First-principles data

We ran r2SCAN on orthorhombic Al2Pd4CaSr (Pmm2, #25) (superlattice period 1 + 1) and found that its mean separation ⟨d⟩ between calcium and its 14 closest neighbors is 3.382 Å.